At the r²SCAN level, Nb1 O10 V3 [P1] shows a unit cell volume (Z = 1) of 150.4 Å³.

At the rev-vdW-DF2 level, Ge2 Mo1 Si2 Ti1 [Amm2] shows a unit cell volume (Z = 2) of 179.9 Å³ and a volume per atom of 14.99 Å³.